eta-AuSn4 [Ccce]
functional: r²SCAN
superconducting gap: 0.51 meV
gap spread: 26 %
London penetration depth: 49 nm
coherence length: 180 nm
Sommerfeld coefficient with phonon enhancement: 9.6 mJ/(K² mol of formula units)
states of both spins at Fermi level: 0.44 per eV per atom

Au2In [Cmc21]
functional: r²SCAN
calculated band gap: 0.00 eV